Calculated properties

According to r2SCAN meta-GGA, tetragonal ordered VGe₀.₅Si₁.₅ [P4mm, tetragonal] has a density of 5.50 g/cc, a cohesion energy of 4.83 eV atom⁻¹ and a density of states at the Fermi level of 0.387 per eV per atom.
At the r2SCAN meta-GGA level, CaPrAlO4 [Cmcm] shows a density of 5.44 g/cc and a signed distance to the hull of all other phases (positive above) of 25 meV/atom.